tetragonal AlGaAs<sub>2</sub>(112) [zincblende (110)] covered by hexagonal Zr<sub>5</sub>Ge<sub>3</sub>(10-10) by r2SCAN+rVV10 with HSE06 band edges (remark: this method failed a lab check: a barrier's change between two metals on one substrate) -> electron barrier height 0.81 eV, hole barrier height 0.94 eV
NbRh<sub>3</sub> contact on Si(111) by r2SCAN with HSE06 band edges (remark: this method failed its lab check) -> electron barrier height 0.54 eV, hole barrier height 0.58 eV
ScCu on 6H-SiC(0001) by r2SCAN with HSE06 band edges (remark: this method failed its lab check) -> electron barrier height 0.99 eV, hole barrier height 1.92 eV
Ru<sub>2</sub>Si contact on AlSb(001) by r2SCAN with HSE06 band edges (remark: this method failed a lab check: a barrier's change between two contacts on one III–V crystal; this method failed a lab check: a barrier's change between two nitrides or other such compounds on Si or Ge) -> electron barrier height 0.91 eV, hole barrier height 0.66 eV
film of a-Al<sub>0.6</sub>Hf<sub>0.4</sub>O<sub>1.24</sub>N<sub>0.31</sub> on SiGe<sub>3</sub> by r2SCAN with hybrid band edges (remark: a learned potential made the glass; this method failed its lab check) -> conduction-band offset ΔE<sub>c</sub> (insulator relative to the semiconductor) 2.036 eV, valence-band offset ΔE<sub>v</sub> (barrier for holes) 2.65 eV
tetragonal AlInAs<sub>2</sub>(100) [zincblende (110)] covered by cubic YZn(110) by r2SCAN+rVV10 with HSE06 band edges (remark: this method failed a lab check: a barrier's change between two metals on one substrate) -> electron barrier height 0.38 eV, hole barrier height 1.02 eV
Nb<sub>3</sub>Rh contact on ZnO(10-10) by r2SCAN with HSE06 band edges (remark: this method failed its lab check) -> electron barrier height -0.03 eV, hole barrier height 2.53 eV
V on Ga2AsP(110) by r2SCAN with HSE06 band edges (remark: this method failed a lab check: a barrier's change between two contacts on one III–V crystal; this method failed a lab check: a barrier's change between two nitrides or other such compounds on Si or Ge) -> electron barrier height 1.03 eV, hole barrier height 0.78 eV
Se-doped WSi<sub>2</sub>(110)/Si(001) interface (Se on Si site), 1.12 x 10^14 cm^-2 by hybrid DFT (HSE06) (remark: an idealized interface; the same calculation in r2SCAN failed its lab check) -> electron SBH 0.74 eV, Schottky barrier height for holes 0.41 eV
Pnma TiSi(001) on F-43m AlAs(110) by r2SCAN+rVV10 with HSE06 band edges (remark: this method failed a lab check: a barrier's change between two metals on one substrate) -> electron barrier height 0.806 eV, hole barrier height 1.17 eV
Ru<sub>2</sub>Si contact on Si(110) by r2SCAN with HSE06 band edges (remark: this method failed a lab check: a barrier's change on adding atoms) -> electron barrier height 0.705 eV, hole barrier height 0.414 eV
tetragonal NdOCl(001) covered by orthorhombic Hf<sub>3</sub>AlN(001) by r2SCAN+rVV10 with HSE06 band edges (remark: this method failed a lab check: a barrier's change between two metals on one substrate; 4f levels left out) -> electron barrier height 1.36 eV, hole barrier height 4.58 eV